DFT results

| crystal | symmetry | method | result |
|---|---|---|---|
| Bi$_{2}$OSe$_{2}$ | #129 | r2SCAN+rVV10 | heat capacity at 50 K and constant volume 56.0 J/(mol K); heat capacity at 100 K and constant volume 88.0 J/(mol K); heat capacity at 200 K and constant volume 110.5 J/(mol K); heat capacity at 298 K and constant volume 117.5 J/(mol K); heat capacity at 600 K and constant volume 123.0 J/(mol K); heat capacity at 1000 K and constant volume 124.0 J/(mol K) |
| Bi2CoO6 | P42/mnm | r2SCAN+U | distance to the convex hull 44 meV per atom; Fermi-level density of states 0.14 per eV per atom; Sommerfeld constant without mass enhancement 2.88 mJ/(mol K²); ρ$_{calc}$ 8.30 g/cm³; formation enthalpy with spin-orbit coupling -0.989 eV atom⁻¹ |
| barium aluminum tantalum oxide (Ba$_{2}$AlTaO$_{6}$) | #225 | DFT (PBEsol) | average electronic part of the relative permittivity 4.715; mean linear expansion coefficient α at 300 K 8.204 ×10⁻⁶ K⁻¹; Grüneisen γ(300 K) 1.655; C$_{p}$ at 300 K 200.2 J/(mol K); entropy S at T = 298.15 K 203.8 J/(mol K); directionally averaged long-wavelength refractive index 2.171 |
| tin antimonide (Sn$_{3}$Sb$_{4}$) | #166 | r2SCAN+rVV10 | distance to the convex hull 19 meV per atom; crystal binding energy relative to isolated atoms 3.08 eV atom⁻¹; Fermi-level density of states 0.33 per eV per atom; Sommerfeld constant without mass enhancement 5.46 mJ/(mol K²); ρ$_{calc}$ 6.85 g/cm³; formation enthalpy with spin-orbit coupling 0.009 eV atom⁻¹ |